Calculations on Na3NpS6Sr2 (space group #12) with r2SCAN+rVV10 yield a distance to the next valence band of its spin of 0.19 eV.
With r2SCAN+U, we obtain for CrF8NaSr2 (space group #14) a distance to the next valence band of its spin of 0.00 eV and a distance to the valence top of the other spin of 1.92 eV.
Calculations on YbBr3 (space group R-3) with r2SCAN+rVV10 yield a distance to the next valence band of its spin of 0.00 eV.
With DFT-r2SCAN, we obtain for K2RhS2 (space group #71) a distance to the next valence band of its spin of 0.02 eV.